DFT results

compound, space group, method, temperature derivative of thermal pressure in the a direction at 300 K [MPa/K], ∂Pb/∂T at constant strain at 300 K [MPa/K], c-axis thermal pressure coefficient at 300 K [MPa/K]
1T-ZrSe2, -, r2SCAN+rVV10, 1.8, 1.8, 0.93
intermetallic Ca2Bi, I4/mmm, r2SCAN+rVV10, 1.8, 1.8, 1.9
3R-MoS2, R3m, r2SCAN+rVV10, 1.9, 1.9, 0.60
chalcopyrite CdSnAs2, I-42d, r2SCAN+rVV10, 0.94, 0.94, 0.81
intermetallic Ca5Ga3, I4/mcm, DFT (r2SCAN), 1.7, 1.7, 1.8
marcasite-type RuTe2, Pnnm, DFT (r2SCAN), 2.6, 2.8, 2.3
chalcopyrite CdGeAs2, I-42d, r2SCAN+rVV10, 1.3, 1.3, 0.96